Computed values

With r²SCAN, we obtain for Rb2Pu3VO12 (P1) a volume of 18 Å³/atom.
Calculations on a film of orthorhombic SrZrO₃(010) on monoclinic Ga₂O₃(100) with r2SCAN+rVV10 yield a work of separation of 1.96 J/m², a shortest distance across of 1.99 Å and an interface dipole of -1.45 eV.